## Cd3MgS5Se3Zn4 in Cm, #8
PET-MAD-S 1.6 (machine-learned potential) results
unit cell volume: 742.6 Å³
number of atoms in the cell: 32

## As2Be2Bi2GeSn in C2, #5
PET-OMAD-S (machine-learned potential) results
unit-cell volume (16 atoms): 394.5 Å³
volume per atom: 24.65 Å³

## CrMo4V4 in I4/mmm, #139
DFT (PBEsol) results
volume of the conventional unit cell: 247.6 Å³
number of formula units Z: 2

## CaCr2(P2O7)2 in P1
r2SCAN+U results
volume of the unit cell: 246.3 Å³
number of atoms in the cell: 21
volume per atom: 11.73 Å³

## AlB2-type CaGa2
DFT (PBE) results
volume of the conventional unit cell: 70.32 Å³
number of atoms in the cell: 3

## Sc3Ti3W2Zn4 in I4/mmm, #139
hybrid DFT (HSE06) results
cell volume V: 419.2 Å³
number of atoms in the cell: 24

## AuI in P42/ncm
DFT (LDA) results
volume of the unit cell: 233.7 Å³
number of atoms in the cell: 8

## PtIn in Pm-3m
optB88-vdW results
cell volume V: 37.05 Å³
number of atoms in the cell: 2

## Li4NpO5 in I4/m, #87
DFT (PBEsol) results
unit-cell volume: 194.1 Å³
number of atoms in the cell: 20

## AgF in P6_3/mmc, #194
DFT (r2SCAN) results
cell volume V: 56.68 Å³
number of atoms in the cell: 4

## Br6Cs2NaTi in Fm-3m, #225
DFT (PBEsol) results
conventional cell volume: 1279 Å³
number of atoms in the cell: 40

## AlIn3O12Sc4 in P-1, #2
DFT (PBEsol) results
volume of the unit cell: 224.1 Å³
number of atoms in the cell: 20

## Na2NbO4Ta in Pmma, #51
r2SCAN+rVV10 results
unit cell volume (16 atoms): 172.2 Å³

## Bi3LaMn8O20 in Pm, #6
r2SCAN+U results
volume of the conventional unit cell (Z = 1): 376.3 Å³

## Cr2Ir3Zn in P4/mmm, #123
DFT (r2SCAN) results
conventional cell volume (Z = 1): 81.48 Å³

## Ba4Mn3O32P8Th in C2/m, #12
r2SCAN+U results
unit-cell volume (Z = 2): 1345 Å³

## GaSiSr in P-6m2, #187
DFT (r2SCAN) results
cell volume V: 71.52 Å³
number of formula units Z: 1
volume per atom: 23.84 Å³

## HfZrSb in I4/mmm
DFT (r2SCAN) results
cell volume: 267.7 Å³
number of formula units Z: 4

## GaN6Sc5 in P2/m, #10
hybrid DFT (HSE06) results
unit-cell volume: 132.1 Å³
number of formula units Z: 1

## GeO8Sn2Zn2 in C2, #5
rigid-ion Morse (force field) results
cell volume: 303.2 Å³
number of atoms in the cell: 26

## As5Ga6N2Sb in Cm, #8
DFT (r2SCAN) results
cell volume V (Z = 2): 557.5 Å³

## chalcopyrite As2SiZn
PET-OMat-S+D3(BJ) (machine-learned potential) results
unit cell volume (Z = 4): 342.2 Å³
volume per atom: 21.39 Å³

## Cl2IRb in R-3m, #166
WC results
volume of the conventional unit cell (hexagonal axes, Z = 3): 388.9 Å³
volume per atom: 32.41 Å³

## In4Si in P-3m1, #164
DFT (r2SCAN) results
unit cell volume (80 atoms): 2071 Å³
volume per atom: 25.89 Å³

## InGa3Al2P6 in C2
DFT (r2SCAN) results
unit cell volume: 508.7 Å³
number of atoms in the cell: 24

## beta-CSi
optB88-vdW results
unit cell volume (8 atoms): 85.84 Å³
volume per atom: 10.73 Å³

## Cl2HK in R-3m, #166
DFT (r2SCAN) results
unit cell volume (hexagonal axes): 368.8 Å³
number of atoms in the cell: 12
volume per atom: 30.73 Å³

## AgPt3 in R-3m, #166
DFT (r2SCAN) results
unit-cell volume (hexagonal axes, 12 atoms): 187.8 Å³
volume per atom: 15.65 Å³

## H2NaO2Rb in Pm, #6
MACE-MPA-0 (machine-learned potential) results
conventional cell volume: 105.1 Å³
number of atoms in the cell: 6

## BeLiO4P in I-4, #82
r2SCAN0 results
unit cell volume: 135.8 Å³
number of atoms in the cell: 14

## Ba2LaRuO6 in C2/m
DFT (r2SCAN) results
unit cell volume: 313.4 Å³
number of formula units Z: 2
volume per atom: 15.67 Å³

## LiPN2 in I-42d
r2SCANh results
unit cell volume (Z = 4): 147.5 Å³
volume per atom: 9.220 Å³